r2SCAN gives Y2Pt4In3Ge in #115 an imaginary dielectric function ε_2 (interband only) at 3 eV of 10 and an imaginary dielectric function ε_2 (interband only) at 5 eV of 8.0.